## MgIn₂P₂ (magnesium indium phosphide) (P6₃/mmc, hexagonal)
SCAN+rVV10 results
cell volume V (Z = 2): 224.4 Å³
volume per atom: 22.44 Å³

## RbNa2BiBr6 (R3)
r²SCAN+D3(BJ)-ATM results
cell volume (hexagonal axes, 30 atoms): 1016 Å³

## PbCl₂F (I4/mmm, tetragonal)
PET-MAD-S 1.6 (machine-learned potential) results
cell volume V (16 atoms): 524.8 Å³

## Y8TeSeS6 (Immm)
BEEF-vdW results
cell volume V: 729.4 Å³
number of formula units Z: 2

## In₆IrO₁₂ (indium iridium oxide) (R3̄, rhombohedral)
DFT-r2SCAN results
cell volume (hexagonal axes): 698.2 Å³
number of atoms in the cell: 57

## zinc-blende CdSe (F-43m)
PBE+D3(BJ) results
conventional cell volume (Z = 4): 229.6 Å³

## CsNb₅W₄Si₁₈N₃₆ (Amm2, orthorhombic)
DFT-r2SCAN results
unit cell volume (128 atoms): 1738 Å³

## Cu2TiO5 (Cmcm)
DFT-r2SCAN results
volume of the unit cell: 345.9 Å³
number of atoms in the cell: 32

## Hf₂ZrSe₆ (hafnium zirconium selenide) (P3̄1m, trigonal)
r²SCAN+rVV10 results
unit cell volume: 228.2 Å³
number of formula units Z: 1
volume per atom: 25.36 Å³

## Ru₃InSiGe (I4/mmm, tetragonal)
DFT-r2SCAN results
cell volume V: 339.1 Å³
number of atoms in the cell: 24

## RbCrSe₂O₈ (P3̄, trigonal)
vdW-DF2 results
cell volume V: 192.4 Å³
number of formula units Z: 1

## NaTiGe(PO₄)₃ (R3̄, rhombohedral)
DFT-r2SCAN results
volume of the conventional unit cell (hexagonal axes, 108 atoms): 1292 Å³
volume per atom: 11.96 Å³

## CoPtGeSi (P4mm, tetragonal)
rev-vdW-DF2 results
volume of the unit cell (4 atoms): 55.11 Å³

## La-Pb-Bi compound LaPb₂Bi₂ (Cmcm, orthorhombic)
DFT-r2SCAN results
volume of the unit cell (20 atoms): 641.8 Å³

## YInW₂O₈ (yttrium indium tungsten oxide) (P3̄m1, trigonal)
PET-OMat-S (machine-learned potential) results
unit-cell volume (Z = 1): 245.3 Å³

## La₄Se₃SCl₄ (Pm, monoclinic)
DFT-r2SCAN results
volume of the unit cell (12 atoms): 301.2 Å³
volume per atom: 25.10 Å³

## CuBiS2 (I-42d)
BEEF-vdW results
unit cell volume: 406.4 Å³
number of formula units Z: 4
volume per atom: 25.40 Å³

## HfNbO₃N (P1̄, triclinic)
DFT-r2SCAN results
unit-cell volume (Z = 2): 134.0 Å³

## CsScS2 (C2/c)
DFT-PBEsol results
unit cell volume (Z = 4): 555.3 Å³

## RbHf2Ti3C4O2 (P-3m1)
DFT-r2SCAN results
cell volume: 145.0 Å³
number of atoms in the cell: 12
volume per atom: 12.08 Å³

## KCu₂O₂ (potassium copper oxide) (I4₁/amd, tetragonal)
DFT-r2SCAN results
unit cell volume (20 atoms): 328.8 Å³

## Ba₂AuO₂F (R3̄m, rhombohedral)
r²SCAN+rVV10 results
remark: doubtful: it relaxed to a cell whose proportions differ from the given one's by over 8%
unit cell volume (hexagonal axes, Z = 3): 386.2 Å³

## lead monotelluride (P6₃/mmc, hexagonal)
DFT-PBEsol results
unit cell volume: 166.0 Å³
number of atoms in the cell: 4
volume per atom: 41.49 Å³

## Co-Cu-Al compound CoCuAl (Pm, monoclinic)
EAM (force field) results
unit cell volume: 162.4 Å³
number of atoms in the cell: 12